Calculated properties

crystal & symmetry & theory & result \\
\hline
CsLiPbSe2 & C2/m, monoclinic & HSE06 & unit cell volume (Z = 4) 712.8 Å³; volume per atom 35.64 Å³ \\
InPa3N6 & Cmc21, orthorhombic & r²SCANh & unit cell volume 574.8 Å³; number of formula units Z 4; volume per atom 14.37 Å³ \\
Li6Mn2O5F3 & C2/m, monoclinic & r²SCAN+U & unit cell volume (64 atoms) 535.7 Å³ \\
MgNiRh2B & P4/mmm, tetragonal & r²SCAN & unit cell volume 63.65 Å³; number of formula units Z 1 \\
Ti5W & P-1 & OFR2 & unit cell volume (6 atoms) 99.58 Å³ \\
Sn2Sb2Te5 & P-3m1, trigonal & r²SCAN+rVV10 & conventional cell volume 290.7 Å³; number of formula units Z 1; volume per atom 32.30 Å³ \\
Y2BiPS2 & P-4m2, tetragonal & PET-OMat-S (machine-learned potential) & cell volume V (6 atoms) 134.4 Å³ \\
ClF3 (chlorine trifluoride) & P1, triclinic & r²SCAN+rVV10 & cell volume V (4 atoms) 62.24 Å³ \\
cubic antiperovskite MgNi3C & - & revTPSS & unit cell volume (5 atoms) 53.85 Å³ \\
ZnAu2O4 & C2/m & HSEsol & unit cell volume (28 atoms) 335.7 Å³ \\
Cu2HgSnSeTe3 & Cm & SevenNet-0 (machine-learned potential) & unit cell volume (16 atoms) 476.9 Å³ \\
T2-V5B2Si & - & r²SCAN & volume of the conventional unit cell (Z = 4) 355.0 Å³ \\
HgZnS2 & P3m1, trigonal & MACE-MPA-0+D3(BJ) (machine-learned potential) & unit cell volume 270.8 Å³; number of atoms in the cell 12; volume per atom 22.57 Å³ \\
BAs3N & P-3, trigonal & r²SCAN & unit-cell volume (70 atoms) 1279 Å³ \\
LuAl2N3 & Imm2, orthorhombic & LDA & unit cell volume (Z = 2) 143.2 Å³; volume per atom 11.93 Å³ \\
NbZrS2Te2 & P-6m2, hexagonal & r²SCAN+rVV10 & conventional cell volume (6 atoms) 144.7 Å³; volume per atom 24.12 Å³ \\